Within PBEsol, Sn4SSeTe2 (R-3m, No. 166) (at 1.5 gigapascals) is found to have a lowest optical phonon at the zone centre (negative if imaginary) of 44.64 cm⁻¹. HfSe2I2 (C2/m) was studied in PET-OMat-S+D3(BJ) (machine-learned potential), where its lowest optical phonon at the zone centre (negative if imaginary) equals 47.41 cm⁻¹. LaPtPb3 (I4mm, No. 107) was studied in HSE06, where its lowest optical phonon at the zone centre (negative if imaginary) equals 34.22 cm⁻¹. Within PBEsol, Ta4Cr (R-3m, No. 166) (cell parameters taken from V4Cr) is found to have a lowest optical phonon at the zone centre (negative if imaginary) of 175.7 cm⁻¹. ZrIrPtNi (Pmmm, No. 47) was studied in PBEsol, where its lowest optical phonon at the zone centre (negative if imaginary) equals 122.5 cm⁻¹. In3Al2AsSb4 (R3m, No. 160) ((10-10)-plane biaxial strain: +2%) was studied in r²SCAN, where its lowest optical phonon at the zone centre (negative if imaginary) equals 29.54 cm⁻¹. Li2PbGeS4 (I-42m, No. 121) was studied in r²SCAN, where its lowest optical phonon at the zone centre (negative if imaginary) equals 12.97 cm⁻¹, its mean electronic relative permittivity equals 6.695, its long-wavelength refractive index (mean over directions) equals 2.587 and its birefringence (extraordinary less ordinary index) equals 0.011. Hf2Sn2PtS10 (P-3m1, No. 164) was studied in r2SCAN+rVV10, where its lowest optical phonon at the zone centre (negative if imaginary) equals 14.88 cm⁻¹. AlSb (P63/mmc) (+1% biaxial strain in the (0001) plane) was studied in LDA, where its lowest optical phonon at the zone centre (negative if imaginary) equals 106.9 cm⁻¹. Ti6ZnSi (Pm-3, No. 200) was studied in HSEsol, where its lowest optical phonon at the zone centre (negative if imaginary) equals 164.5 cm⁻¹. CoCrF6 (R-3, No. 148) was studied in r²SCAN (remark: not the ground state; doubtful: the run may have ended in a false, metastable or unconverged electronic or spin state), where its lowest optical phonon at the zone centre (negative if imaginary) equals -100.6 cm⁻¹. MgPb2Sn2Se5 (R3m, No. 160) (cell parameters taken from MgCd2Sn2Se5) was studied in PET-OMat-S (machine-learned potential), where its lowest optical phonon at the zone centre (negative if imaginary) equals 42.38 cm⁻¹. BaCuBi (P-6m2, No. 187) was studied in LDA, where its lowest optical phonon at the zone centre (negative if imaginary) equals 75.30 cm⁻¹. ZnAl2Se4 (I-42m) (+2% biaxial strain in the (110) plane) was studied in PBEsol, where its lowest optical phonon at the zone centre (negative if imaginary) equals 85.02 cm⁻¹. Ga4SnSb2Se (I-42m) was studied in MACE-MPA-0 (machine-learned potential), where its lowest optical phonon at the zone centre (negative if imaginary) equals 55.55 cm⁻¹. Within PBE0, BaCa2SeO6 (R-3, No. 148) ((0001)-plane biaxial strain: -1%) is found to have a lowest optical phonon at the zone centre (negative if imaginary) of 94.38 cm⁻¹. Pt2Se3Te (P3m1) was studied in rVV10, where its lowest optical phonon at the zone centre (negative if imaginary) equals 33.49 cm⁻¹. Within PBEsol, barium hexafluorotitanate (Fm-3m, No. 225) is found to have a lowest optical phonon at the zone centre (negative if imaginary) of 10.80 cm⁻¹, a mean electronic relative permittivity of 2.070, a long-wavelength refractive index (mean over directions) of 1.439 and a birefringence (extraordinary less ordinary index) of 0.000. CsKBe2Br6 (Cm) (-0.75% biaxial strain in the (100) plane) was studied in PBEsol, where its lowest optical phonon at the zone centre (negative if imaginary) equals 13.00 cm⁻¹, its mean electronic relative permittivity equals 3.001 and its long-wavelength refractive index (mean over directions) equals 1.732. GaAl6BN8 (F-43m, No. 216) (at 4.5 gigapascals) was studied in PBEsol, where its lowest optical phonon at the zone centre (negative if imaginary) equals 180.6 cm⁻¹, its mean lattice thermal conductivity at 300 K equals 55.10 W/(m K) and its mean lattice thermal conductivity at 300 K with a single isotope of each element equals 56.90 W/(m K). Within PBEsol, Cd8S6SeTe (R3m, No. 160) (-1% [0001] uniaxial strain) is found to have a lowest optical phonon at the zone centre (negative if imaginary) of 16.71 cm⁻¹. Al2Tl2OSe3 (P3m1) was studied in r²SCAN, where its lowest optical phonon at the zone centre (negative if imaginary) equals -168.6 cm⁻¹. ScInS2 (P63/mmc, No. 194) was studied in LDA, where its lowest optical phonon at the zone centre (negative if imaginary) equals 38.63 cm⁻¹. carbon dioxide-I (at 4 gigapascals) was studied in rVV10, where its lowest optical phonon at the zone centre (negative if imaginary) equals 104.4 cm⁻¹.